Computed values

Task: estimate the r2SCAN, for its lowest face result for Mo2Ti2C3 in No. 12.
Answer: E_surf 1.99 J/m^2 and workfunction ϕ 4.00 eV